Within r²SCAN, monoclinic Sc4SiSb (P21/m, #11) is found to have an energy above hull of 90 meV/atom, a cohesive energy of 4.61 eV/atom, a states at Fermi level of 0.68 per eV per atom, an unenhanced Sommerfeld coefficient of 9.60 mJ/(mol K²), a density of 4.20 g/cm³ and a formation energy with spin-orbit coupling of -0.719 eV/atom. Within r²SCAN, tetragonal WFeNi2 (I4/mmm, #139) is found to have an energy above hull of 156 meV/atom, a cohesive energy of 5.42 eV/atom, a states at Fermi level of 0.67 per eV per atom, an unenhanced Sommerfeld coefficient of 6.28 mJ/(mol K²), a density of 12.41 g/cm³ and a formation energy with spin-orbit coupling of 0.072 eV/atom. tetragonal CuGa2 (I4/mcm, #140) was studied in r²SCAN, where its energy above hull equals 67 meV/atom, its cohesive energy equals 3.22 eV/atom, its states at Fermi level equals 0.34 per eV per atom, its unenhanced Sommerfeld coefficient equals 2.37 mJ/(mol K²) and its density equals 7.53 g/cm³. Y2FeB10 (Pbam) was studied in r²SCAN, where its energy above hull equals 18 meV/atom, its cohesive energy equals 6.29 eV/atom, its states at Fermi level equals 0.13 per eV per atom, its unenhanced Sommerfeld coefficient equals 4.0 mJ/(mol K²) and its density equals 4.45 g/cm³. Within r²SCAN, tetragonal Ca2Pd4Ge3Si (P-4m2, #115) is found to have an energy above hull of 46 meV/atom, a cohesive energy of 4.39 eV/atom, a states at Fermi level of 0.44 per eV per atom, an unenhanced Sommerfeld coefficient of 10.3 mJ/(mol K²) and a density of 6.78 g/cm³. Within r²SCAN, tetragonal Ti3Sb (I4/mcm, #140) is found to have an energy above hull of 78 meV/atom, a cohesive energy of 4.52 eV/atom, a states at Fermi level of 0.72 per eV per atom, an unenhanced Sommerfeld coefficient of 6.80 mJ/(mol K²), a density of 6.05 g/cm³ and a formation energy with spin-orbit coupling of -0.365 eV/atom. orthorhombic Mg5Pt6Ga (Immm, #71) was studied in r²SCAN, where its energy above hull equals 0.0 meV/atom, its cohesive energy equals 4.68 eV/atom, its states at Fermi level equals 0.19 per eV per atom, its unenhanced Sommerfeld coefficient equals 5.4 mJ/(mol K²), its density equals 12.34 g/cm³ and its formation energy with spin-orbit coupling equals -0.854 eV/atom. Within r²SCAN, orthorhombic FeAsSe (Pmn21, #31) is found to have an energy above hull of 50 meV/atom, a cohesive energy of 3.59 eV/atom, a states at Fermi level of 0.09 per eV per atom, an unenhanced Sommerfeld coefficient of 0.60 mJ/(mol K²) and a density of 7.14 g/cm³. In experiments on FeAsSe (arsenopyrite type, P21/c), the density is 7.24 g/cm³ (298 K, X-ray density). Within r²SCAN, tetragonal V6MoRu (P4/mmm, #123) is found to have an energy above hull of 17 meV/atom, a cohesive energy of 5.20 eV/atom, a states at Fermi level of 0.93 per eV per atom, an unenhanced Sommerfeld coefficient of 17.60 mJ/(mol K²) and a density of 7.76 g/cm³. Within r²SCAN, hexagonal Mg2NiAs2 (P63/mmc, #194) is found to have an energy above hull of 135 meV/atom, a cohesive energy of 3.26 eV/atom, a states at Fermi level of 0.59 per eV per atom, an unenhanced Sommerfeld coefficient of 6.95 mJ/(mol K²) and a density of 5.00 g/cm³. Within r2SCAN+U, Cu4MnCl6F (F-43m) is found to have an energy above hull of 113 meV/atom, a states at Fermi level of 0.67 per eV per atom, an unenhanced Sommerfeld coefficient of 18.8 mJ/(mol K²) and a density of 3.35 g/cm³. Within r²SCAN, rhombohedral Ti7Sn4 (R-3m, #166) is found to have an energy above hull of 30 meV/atom, a cohesive energy of 4.52 eV/atom, a states at Fermi level of 0.54 per eV per atom, an unenhanced Sommerfeld coefficient of 14.0 mJ/(mol K²), a density of 6.37 g/cm³ and a formation energy with spin-orbit coupling of -0.357 eV/atom. tetragonal Ag3Au4In (I4/mmm, #139) was studied in r²SCAN, where its energy above hull equals 19 meV/atom, its cohesive energy equals 3.20 eV/atom, its states at Fermi level equals 0.25 per eV per atom, its unenhanced Sommerfeld coefficient equals 4.72 mJ/(mol K²), its density equals 14.23 g/cm³ and its formation energy with spin-orbit coupling equals -0.108 eV/atom. Within r²SCAN, orthorhombic Cu2PtSe4 (Imma, #74) is found to have an energy above hull of 51 meV/atom, a cohesive energy of 3.63 eV/atom, a states at Fermi level of 0.49 per eV per atom, an unenhanced Sommerfeld coefficient of 8.12 mJ/(mol K²), a density of 7.60 g/cm³ and a formation energy with spin-orbit coupling of -0.260 eV/atom. Tl2CaCuCl6 (P4/mmm) was studied in r2SCAN+rVV10, where its energy above hull equals 56 meV/atom, its cohesive energy equals 3.42 eV/atom, its states at Fermi level equals 0.08 per eV per atom, its unenhanced Sommerfeld coefficient equals 1.8 mJ/(mol K²), its density equals 4.61 g/cm³ and its formation energy with spin-orbit coupling equals -1.493 eV/atom. tetragonal Pt7BiSb2 (I4/mmm, #139) was studied in r²SCAN, where its energy above hull equals 65 meV/atom, its cohesive energy equals 4.92 eV/atom, its states at Fermi level equals 0.28 per eV per atom, its unenhanced Sommerfeld coefficient equals 6.6 mJ/(mol K²), its density equals 16.13 g/cm³ and its formation energy with spin-orbit coupling equals -0.119 eV/atom. rhombohedral Ba6Co2ON6 (R-3, #148) was studied in r²SCAN, where its energy above hull equals 35 meV/atom, its cohesive energy equals 4.42 eV/atom, its states at Fermi level equals 0.30 per eV per atom, its unenhanced Sommerfeld coefficient equals 10.6 mJ/(mol K²) and its density equals 5.54 g/cm³. Within r²SCAN, orthorhombic Y5MgAg6 (Immm, #71) is found to have an energy above hull of 23 meV/atom, a cohesive energy of 3.58 eV/atom, a states at Fermi level of 0.65 per eV per atom, an unenhanced Sommerfeld coefficient of 18.5 mJ/(mol K²) and a density of 6.72 g/cm³. Within r²SCAN, rhombohedral Mg2Cu9In (R-3m, #166) is found to have an energy above hull of 61 meV/atom, a cohesive energy of 3.44 eV/atom, a states at Fermi level of 0.36 per eV per atom, an unenhanced Sommerfeld coefficient of 10.1 mJ/(mol K²) and a density of 7.34 g/cm³. YScCu4 (F-43m) was studied in r²SCAN, where its energy above hull equals 77 meV/atom, its cohesive energy equals 4.12 eV/atom, its states at Fermi level equals 0.83 per eV per atom, its unenhanced Sommerfeld coefficient equals 11.82 mJ/(mol K²) and its density equals 6.80 g/cm³. rhombohedral Y8As3Te4Se (R-3m, #166) was studied in r2SCAN+rVV10, where its energy above hull equals 13 meV/atom, its cohesive energy equals 5.33 eV/atom, its states at Fermi level equals 0.33 per eV per atom, its unenhanced Sommerfeld coefficient equals 12.3 mJ/(mol K²), its density equals 5.95 g/cm³ and its formation energy with spin-orbit coupling equals -1.785 eV/atom. Within r²SCAN, Pd3Cu2B (Cmmm) is found to have an energy above hull of 100 meV/atom, a cohesive energy of 4.49 eV/atom, a states at Fermi level of 0.32 per eV per atom, an unenhanced Sommerfeld coefficient of 4.62 mJ/(mol K²) and a density of 9.94 g/cm³. Mg6ZnGa2 (Immm) was studied in r²SCAN, where its energy above hull equals 87 meV/atom, its cohesive energy equals 1.99 eV/atom, its states at Fermi level equals 0.44 per eV per atom, its unenhanced Sommerfeld coefficient equals 9.36 mJ/(mol K²) and its density equals 2.91 g/cm³. Within r²SCAN, Ga6Al7 (C2/m) is found to have an energy above hull of 143 meV/atom, a cohesive energy of 3.10 eV/atom, a states at Fermi level of 0.39 per eV per atom, an unenhanced Sommerfeld coefficient of 11.8 mJ/(mol K²) and a density of 4.42 g/cm³.